Simulation summary

- Mg-Ag-Al compound MgAg6Al (P4/mmm): r2SCAN energy above hull (E_hull) 23 meV/atom, atomisation energy per atom 2.89 eV/atom, DOS at E_F 0.26 per eV per atom, γ_band 4.96 mJ/(mol K²), theoretical density 8.51 g cm⁻³
- AgTi3Te6 (R-3): r²SCAN+rVV10 energy above hull (E_hull) 38 meV/atom, atomisation energy per atom 4.00 eV/atom, DOS at E_F 0.48 per eV per atom, γ_band 11.3 mJ/(mol K²), theoretical density 6.36 g cm⁻³, heat of formation with spin-orbit effects included -0.704 eV/atom
- Ti-Ta compound TiTa5 (P21/m): r2SCAN energy above hull (E_hull) 44 meV/atom, atomisation energy per atom 7.37 eV/atom, DOS at E_F 1.41 per eV per atom, γ_band 19.86 mJ/(mol K²), theoretical density 14.75 g cm⁻³, heat of formation with spin-orbit effects included 0.033 eV/atom
- C18H8N4Se2Te2 (P-1): r²SCAN+rVV10 energy above hull (E_hull) 453 meV/atom, atomisation energy per atom 5.17 eV/atom, DOS at E_F 0.05 per eV per atom, γ_band 4.1 mJ/(mol K²), theoretical density 2.60 g cm⁻³, heat of formation with spin-orbit effects included 0.330 eV/atom
- Au-Ga-Sn compound Au5Ga2Sn2 (C2/m): r2SCAN energy above hull (E_hull) 76 meV/atom, atomisation energy per atom 3.34 eV/atom, DOS at E_F 0.39 per eV per atom, γ_band 8.19 mJ/(mol K²), theoretical density 11.61 g cm⁻³, heat of formation with spin-orbit effects included -0.090 eV/atom
- Mn13Si3 (manganese silicide) (P4mm): r2SCAN energy above hull (E_hull) 60 meV/atom, atomisation energy per atom 3.65 eV/atom, DOS at E_F 0.61 per eV per atom, γ_band 22.9 mJ/(mol K²), theoretical density 6.61 g cm⁻³
- La11Fe4Ga9 (Cmmm): r2SCAN energy above hull (E_hull) 185 meV/atom, atomisation energy per atom 3.99 eV/atom, DOS at E_F 0.75 per eV per atom, γ_band 42.5 mJ/(mol K²), theoretical density 6.68 g cm⁻³
- Ta-W-Mo compound Ta6WMo5 (Immm): r2SCAN energy above hull (E_hull) 3 meV/atom, atomisation energy per atom 7.17 eV/atom, DOS at E_F 0.64 per eV per atom, γ_band 18.0 mJ/(mol K²), theoretical density 14.55 g cm⁻³, heat of formation with spin-orbit effects included -0.187 eV/atom
- Er3AlC (erbium aluminum carbide) (Pm-3m): r2SCAN energy above hull (E_hull) 0.0 meV/atom, DOS at E_F 0.09 per eV per atom, γ_band 1.10 mJ/(mol K²), theoretical density 8.08 g cm⁻³
- PdSn6Bi2 (P-62m): r²SCAN+rVV10 energy above hull (E_hull) 121 meV/atom, atomisation energy per atom 3.37 eV/atom, DOS at E_F 0.41 per eV per atom, γ_band 8.64 mJ/(mol K²), theoretical density 8.43 g cm⁻³, heat of formation with spin-orbit effects included 0.010 eV/atom
- ordered Hf0.5Zr1.5Ir (Pmc21): r2SCAN energy above hull (E_hull) 24 meV/atom, atomisation energy per atom 7.04 eV/atom, DOS at E_F 0.73 per eV per atom, γ_band 5.16 mJ/(mol K²), theoretical density 11.36 g cm⁻³, heat of formation with spin-orbit effects included -0.769 eV/atom
- Sr2Au3Ga4Bi (P-4m2): r2SCAN energy above hull (E_hull) 47 meV/atom, atomisation energy per atom 3.31 eV/atom, DOS at E_F 0.32 per eV per atom, γ_band 7.6 mJ/(mol K²), theoretical density 9.12 g cm⁻³, heat of formation with spin-orbit effects included -0.559 eV/atom
- Ca-La-Pd-Ga compound CaLaPd5Ga2 (P4/mmm): r2SCAN energy above hull (E_hull) 46 meV/atom, atomisation energy per atom 4.38 eV/atom, DOS at E_F 0.31 per eV per atom, γ_band 6.57 mJ/(mol K²), theoretical density 8.39 g cm⁻³
- V-W-Mo compound VW3Mo6 (P21/m): r2SCAN energy above hull (E_hull) 5 meV/atom, atomisation energy per atom 6.28 eV/atom, DOS at E_F 0.49 per eV per atom, γ_band 11.7 mJ/(mol K²), theoretical density 12.64 g cm⁻³, heat of formation with spin-orbit effects included -0.042 eV/atom
- Eu6NbO12 (R-3): r2SCAN energy above hull (E_hull) 0.0 meV/atom, atomisation energy per atom 5.92 eV/atom, DOS at E_F 0.48 per eV per atom, γ_band 21.7 mJ/(mol K²), theoretical density 7.37 g cm⁻³
- Zn-Ga-Al compound ZnGa4Al7 (P-3m1): r2SCAN energy above hull (E_hull) 69 meV/atom, atomisation energy per atom 3.10 eV/atom, DOS at E_F 0.34 per eV per atom, γ_band 9.7 mJ/(mol K²), theoretical density 4.56 g cm⁻³